First-principles data

According to DFT (r2SCAN), GaPaRh2 (space group Fm-3m) has a volume of the conventional unit cell of 281.6 Å³, a number of atoms in the cell of 16 and a volume per atom of 17.60 Å³.
According to rev-vdW-DF2, AgBaS2ScSe (space group Cmcm) has a cell volume V of 576.6 Å³ and a number of formula units Z of 4.
At the MACE-MPA-0 (machine-learned potential) level, Ba5MgSr4 (space group P4/mmm) shows a unit cell volume (10 atoms) of 551.4 Å³.
At the PBE+D3(BJ) level, AgAuI2 (space group P3m1) shows a volume of the conventional unit cell (Z = 2) of 242.8 Å³ and a volume per atom of 30.35 Å³.